DFT results

[r²SCAN] Al2As4In4NSb in Pm, monoclinic: formation energy = -0.3 eV per atom